crystal; space group; system; theory; remark; surface formation energy [J/m2]
(511) orthorhombic Bi4CaO9 surface; Cmc2_1; -; DFT-r2SCAN; -; 0.85
RbK2Bi; P-6m2; (11-20) surface, 12.4 Å film; WC; doubtful: it includes the strain energy of another functional's geometry; 0.28
(001) orthorhombic Ba5P4 surface; Cmce; 12.5 Å film; mBEEF; doubtful: it includes the strain energy of another functional's geometry; 0.39
Ti4Mo; I4/m; (101) surface, 8.7 Å film; HSEsol; doubtful: it includes the strain energy of another functional's geometry; 2.42
(102) emplectite CuBiS2 surface; -; top layer S, then 2 Cu; r²SCAN+rVV10; -; 0.55
(001) monoclinic In2Zn3O6 surface; P2_1/m; top layer 3 O, then 3 Zn; DFT-r2SCAN; -; 0.38
(100) α-MoNa2O4 surface; -; -; DFT-r2SCAN; may be polar; 1.38
CaZn3(CO3)4; R32; (01-12) surface, ending in O over O, ZnC, O and O; DFT-r2SCAN; -; 0.62
(001) monoclinic CoSF surface; P2/m; top layer half a layer of F, then half a layer of Co, half a layer of F and S; DFT-r2SCAN; -; 0.48
Sc3Au4Zn2; I4/mmm; (116) surface; DFT-r2SCAN; -; 1.37
(10-1) monoclinic NiLiO2 surface; C2/m; -; DFT-r2SCAN; -; 0.64
(010) monoclinic W2CuYbO8 surface; P2/c; top layer 4 O, then Yb; DFT-r2SCAN; -; 0.47
(42-1) monoclinic ordered Mg0.4Zn0.6Se surface; C2; -; DFT-r2SCAN; -; 0.47
(101) tetragonal Cd2GeSe4 surface; I-42m; 15.7 Å film; r²SCAN+rVV10; doubtful: it includes the strain energy of another functional's geometry; 0.37
SrFe2P2; I4/mmm; (101) surface, 10.7 Å film; DFT-r2SCAN; doubtful: it includes the strain energy of another functional's geometry; 1.27
C15 YFe2; Fd-3m; (100) surface, ending in half a plane of Fe over Y; DFT-r2SCAN; -; 1.48
(01-11) trigonal Cs3Sb2Br9 surface; P-3m1; -; r²SCAN+rVV10; -; 0.18
(112) β-TaON surface; -; -; r²SCAN+rVV10; -; 2.00
(100) monoclinic TiOF surface; P2_1/c; -; r²SCAN+rVV10; -; 0.93
(010) monoclinic VNb5 surface; C2/m; 20.4 Å film; optB88-vdW; doubtful: it includes the strain energy of another functional's geometry; 2.11
alpha-P3N5; C2/c; (20-1) surface, ending in half a plane of P over P and N; DFT-r2SCAN; -; 1.72
(0001) hexagonal Na3BO3 surface; P6_3/m; -; DFT-r2SCAN; -; 0.38
(100) tetragonal BiSc2La2Sb surface; I4mm; 4.5 Å film; vdW-DF3-opt2; doubtful: it includes the strain energy of another functional's geometry; 1.11
(11-20) rhombohedral B2PSb surface; R3m; 3.5 Å film; PET-OMat-S (machine-learned potential); -; 0.80